crystal & symmetry & system & theory & remark & result \\
\hline
HfTa$_2$Ir$_9$ & P4/mmm, no. 123 & - & DFT (r2SCAN) & - & Fermi-level density of states g(E$_F$) in the presence of SOC 0.43 per eV per atom; cohesive energy including spin-orbit coupling 7.34 eV atom⁻¹ \\
amorphous Se$_{56}$Sb$_{27}$Ge$_{17}$ & - & - & r²SCAN+rVV10 & a learned potential made the glass; its conductivities tend to be high & minimum thermal conductivity at 300 K (Cahill-Pohl model) 0.28 W m-1 K-1; high-temperature minimum thermal conductivity (Cahill model) 0.29 W m-1 K-1; longitudinal wave velocity 2.37 km s⁻¹; shear sound velocity 1.30 km s⁻¹ \\
WNi5PtCu5 & Cm & at 5 GPa & PET-MAD-S 1.6 (machine-learned potential) & - & mean atomic volume 11.4 Å³/atom \\
SrTa$_2$V$_2$O$_{11}$ & Cm, no. 8 & - & DFT (r2SCAN) & - & mean atomic volume 14.8 Å³/atom \\
BaTe$_3$O$_8$ & C2/c, no. 15 & - & DFT (r2SCAN) & - & electron density-of-states effective mass 1.1 m_0; effective conduction band density of states (300 K) 2.8e+19 per cm³; energy separation between the two lowest conduction bands 0.10 eV; m$_h$* 3.1 m_0; DOS effective mass m*$_{DOS}$ (holes) 4.5 m_0; N$_V$ (300 K) 2.4e+20 per cm³ \\
BeZnSi$_2$As$_4$ & Pc, no. 7 & (0 1 0)-oriented surface, slab: large & the study of adsorption in HSE06+D4 (starting from r²SCAN's structures) & - & energy of adsorption of hydrogen from D4-corrected HSE06 -0.38 eV \\
GeSiON$_2$ & P2$_1$, no. 4 & - & DFT (r2SCAN) & - & index of refraction (polarization at polar angle 57° from z, azimuth 180° from x) 1.806; index of refraction (polarization at polar angle 33° from z, azimuth 0° from x) 1.878; refractive index for polarisation parallel to the b-axis 1.913 \\
K$_4$MgP$_{14}$ & P$\bar{1}$, no. 2 & - & LAK & - & net magnetization 0.00 Bohr magnetons per atom \\